Simulation summary

compound  space group  method  result
cubic Nb₆Mo₂CN  Fm3̄m  r2SCAN  volume of the unit cell (Z = 4) 623.2 Å³; volume per atom 15.58 Å³
tetragonal BaSrMnZn₂As₂O₂  I4mm  r2SCAN  unit cell volume (Z = 2) 334.1 Å³
orthorhombic Pb₃CdTe₂S₂  Pmmm  r2SCAN  unit-cell volume 236.4 Å³; number of formula units Z 1
trigonal Cd₂CoBr₆  P3̄1m  r²SCAN+U+rVV10  unit cell volume 247.8 Å³; number of formula units Z 1; volume per atom 27.53 Å³
CsCl-type TmCd  Pm-3m  PBE  volume of the unit cell (2 atoms) 50.52 Å³
orthorhombic K₂ZnS₂  Ibam  r2SCAN  cell volume V (20 atoms) 523.4 Å³; volume per atom 26.17 Å³
rhombohedral TiCl₂  R3m  optB88-vdW  unit-cell volume (hexagonal axes, 9 atoms) 174.0 Å³
tetragonal Cs₄KCuO₂Te  P4/mmm  r²SCAN+D4  conventional cell volume 320.9 Å³; number of formula units Z 1
gamma-MnO(OH)  -  r²SCAN+rVV10  unit cell volume 133.0 Å³; number of atoms in the cell 16
monoclinic SbS₂  C2/m  PET-OMAD-S+D3(BJ) (machine-learned potential)  unit cell volume (Z = 4) 269.3 Å³
orthorhombic ZnGeAs₂  Pna2₁  MACE-MPA-0 (machine-learned potential)  conventional cell volume (Z = 4) 376.4 Å³
wurtzite BP  P63mc  PBE+D4  cell volume V (Z = 2) 45.44 Å³; volume per atom 11.36 Å³